Simulation summary

| formula | symmetry | theory | distance to the next valence band of its spin [eV] |
|---|---|---|---|
| LiLaNp2O8 | Cmmm | DFT (r2SCAN) | 0.51 |
| monoclinic Li2Pb3US6 | C2/m, no. 12 | DFT (r2SCAN) | 0.00 |
| Tl3AcU2Te6 | C2/m | r2SCAN+rVV10 | 0.00 |
| monoclinic Mg2Ni(SeO3)2Cl2 | C2/m, no. 12 | r2SCAN+U | 0.10 |